DFT results

We ran PBEsol on diamond-cubic Ge and found that its volume of the unit cell (8 atoms) is 183.9 Å³.